TaPd8 (space group I4/mmm, #139) by r²SCAN -> crystallographic density Dx 12.66 g/cm³, E_compound − E_competing phases -38 meV atom⁻¹, cohesive energy 4.84 eV per atom, density of states at the Fermi energy 0.63 per eV per atom
Mg2ZrRh3 (space group P4/mmm, #123) by r²SCAN -> optical dielectric constant (real part, 633 nm) -3.3, Im(ε) at 633 nm 16
Rb2Ga2Se3 (space group C2/m, #12) by r2SCAN+rVV10 -> net spin moment 0.0 Bohr magnetons per atom
ferroelectric LiNbO3 (space group R3c) by r²SCAN -> largest linear electro-optic coefficient 27.1 pm/V, largest product of the cubed refractive index and the Pockels coefficient 285 pm/V, largest electro-optic n³r normalised to the permittivity along the field 11.1 pm/V
BaCoAl4 (space group Pmma, #51) by r²SCAN -> bulk modulus B0 58 GPa
LiCo2GaO4 (space group I-42m, #121) by HSE06 (remark: without LO-TO splitting) -> highest-frequency Γ mode without LO–TO splitting 654 cm⁻¹
TiFe2Ir (space group P4/mmm) by r²SCAN -> bare conduction-electron plasma energy Ep 3.86 eV, lowest bare plasma energy over all polarisations 3.70 eV, energy of the lowest-lying plasmon 13.50 eV, solar absorptance αs (opaque) 39 %, visible transmittance T_vis at a film thickness of 10 nm 12 %, hyperbolic bandwidth 0.00 eV
Am2Hf2O7 (space group Fd-3m) by r²SCAN -> hull distance 0.0 meV atom⁻¹, cohesive energy 6.98 eV per atom, crystallographic density Dx 10.58 g/cm³, spin-orbit-corrected formation energy per atom -3.612 eV per atom
MgZrN2 (space group R-3m, #166), lithium on the magnesium site by DD-RSH-CAM -> transition level ε(0/1-) measured from the VBM 0.00 eV, transition level ε(0/1-) measured down from the CBM 2.23 eV
Y8ZnTe4Se3 (space group R-3m) by r2SCAN+rVV10 -> worst-axis ρ0λ 40.7 ×10⁻¹⁶ Ω m²
TaMo2CN2 (space group P-6m2), neutral Ta vacancy, 24-atom cell by r²SCAN -> average outward displacement of the defect's nearest neighbors 0.071 Å, maximum host-atom displacement Δr_max 0.074 Å
Cd6S2SeTe3 (space group Cm), -1% biaxial strain in the (001) plane by AM05 -> hole effective mass mh* harmonically averaged over directions 0.162 m_e, strain energy per atom 1.050 meV atom⁻¹, ⟨σ∥⟩ (tension positive) -0.552 GPa